{"compound": "TaRh2Cu", "space_group": "Fm-3m", "method": "r2SCAN", "unscreened intraband plasma energy [eV]": 3.58, "lowest volume plasmon energy E_p [eV]": 14.38, "α_s (opaque sample) [%]": 43, "visible light transmission (VLT) through a 10 nm film [%]": 23, "mean interband ε″ (800–2500 nm)": 43}
{"compound": "TaCuZnGa", "space_group": "Pmmm, orthorhombic", "method": "r2SCAN", "unscreened intraband plasma energy [eV]": 4.71, "minimum Drude plasma frequency over polarization directions [eV]": 4.16, "lowest volume plasmon energy E_p [eV]": 16.40, "α_s (opaque sample) [%]": 51, "visible light transmission (VLT) through a 10 nm film [%]": 32, "hyperbolic bandwidth [eV]": 0.00}
{"compound": "HfTi3Sn2C2", "space_group": "P3m1, trigonal", "method": "r2SCAN", "unscreened intraband plasma energy [eV]": 4.61, "minimum Drude plasma frequency over polarization directions [eV]": 3.03, "lowest volume plasmon energy E_p [eV]": 16.07, "α_s (opaque sample) [%]": 47, "visible light transmission (VLT) through a 10 nm film [%]": 25, "hyperbolic bandwidth [eV]": 0.00}
{"compound": "Sr3AlTi2O9", "space_group": "P-3m1", "method": "r2SCAN", "unscreened intraband plasma energy [eV]": 1.89, "lowest volume plasmon energy E_p [eV]": 1.05, "width of the transparent window on the high-energy side of the plasmon [eV]": 2.51, "α_s (opaque sample) [%]": 81, "visible light transmission (VLT) through a 10 nm film [%]": 96, "hyperbolic bandwidth [eV]": 0.00}
{"compound": "Nb2Rh9Cu", "space_group": "P4/mmm, tetragonal", "method": "r2SCAN", "unscreened intraband plasma energy [eV]": 4.94, "minimum Drude plasma frequency over polarization directions [eV]": 4.09, "lowest volume plasmon energy E_p [eV]": 9.71, "plasmonic quality factor −ε_1/ε_2 at 633 nm": 0.18, "α_s (opaque sample) [%]": 30, "visible light transmission (VLT) through a 10 nm film [%]": 10}
{"compound": "ScZn3", "space_group": "Cmcm, orthorhombic", "method": "r2SCAN", "unscreened intraband plasma energy [eV]": 4.47, "minimum Drude plasma frequency over polarization directions [eV]": 3.90, "lowest volume plasmon energy E_p [eV]": 13.25, "plasmonic quality factor −ε_1/ε_2 at 633 nm": 0.18, "α_s (opaque sample) [%]": 39, "visible light transmission (VLT) through a 10 nm film [%]": 22}
{"compound": "Mg6ZnGa", "space_group": "Amm2, orthorhombic", "method": "r2SCAN", "unscreened intraband plasma energy [eV]": 6.42, "minimum Drude plasma frequency over polarization directions [eV]": 6.31, "lowest volume plasmon energy E_p [eV]": 11.75, "plasmonic quality factor −ε_1/ε_2 at 633 nm": 1.9, "α_s (opaque sample) [%]": 14, "visible light transmission (VLT) through a 10 nm film [%]": 16}
{"compound": "Li6CdTl5", "space_group": "Immm, orthorhombic", "method": "r2SCAN", "unscreened intraband plasma energy [eV]": 7.50, "minimum Drude plasma frequency over polarization directions [eV]": 7.29, "lowest volume plasmon energy E_p [eV]": 10.21, "plasmonic quality factor −ε_1/ε_2 at 633 nm": 3.3, "α_s (opaque sample) [%]": 12, "visible light transmission (VLT) through a 10 nm film [%]": 32}
{"compound": "NiAs-type nickel polonide", "method": "r2SCAN", "unscreened intraband plasma energy [eV]": 6.17, "minimum Drude plasma frequency over polarization directions [eV]": 5.94, "lowest volume plasmon energy E_p [eV]": 18.85, "plasmonic quality factor −ε_1/ε_2 at 633 nm": 0.64, "α_s (opaque sample) [%]": 31, "visible light transmission (VLT) through a 10 nm film [%]": 33}
{"compound": "Sr2CoZnN", "space_group": "P4/mmm, tetragonal", "method": "r2SCAN", "unscreened intraband plasma energy [eV]": 3.03, "minimum Drude plasma frequency over polarization directions [eV]": 2.93, "α_s (opaque sample) [%]": 48, "visible light transmission (VLT) through a 10 nm film [%]": 42, "hyperbolic bandwidth [eV]": 0.00}
{"compound": "AgAuSn", "space_group": "R-3m", "method": "r2SCAN", "unscreened intraband plasma energy [eV]": 5.65, "minimum Drude plasma frequency over polarization directions [eV]": 4.61, "lowest volume plasmon energy E_p [eV]": 11.15, "plasmonic quality factor −ε_1/ε_2 at 633 nm": 0.58, "α_s (opaque sample) [%]": 34, "visible light transmission (VLT) through a 10 nm film [%]": 31}
{"compound": "La2InSi2", "space_group": "P4/mbm, tetragonal", "method": "r2SCAN", "unscreened intraband plasma energy [eV]": 3.22, "minimum Drude plasma frequency over polarization directions [eV]": 3.02, "lowest volume plasmon energy E_p [eV]": 13.49, "α_s (opaque sample) [%]": 45, "visible light transmission (VLT) through a 10 nm film [%]": 20, "hyperbolic bandwidth [eV]": 0.00}